First-principles data

Crystal & Space group & Functional & Result \\
\hline
SrNiAuZn$_2$ & Cmcm & HSEsol & unit cell volume 381.4 Å³; number of atoms in the cell 20 \\
CoGaB & Cmcm & DFT-r2SCAN & volume of the unit cell 125.9 Å³; number of formula units Z 4 \\
ordered Ge$_{0.875}$Si$_{0.125}$O$_2$ & P2 & DFT-r2SCAN & unit cell volume (24 atoms) 350.9 Å³ \\
Ba$_4$ZnCuO$_6$ & C2/m & SevenNet-l3i5 (machine-learned potential) & unit cell volume (24 atoms) 431.7 Å³ \\